DFT results

We ran r²SCAN on rhombohedral AlSiP (R3m) (+0.75% biaxial strain in the (11-20) plane) and found that its perpendicular strain ε⊥ along the (11-20) normal is -0.406 %.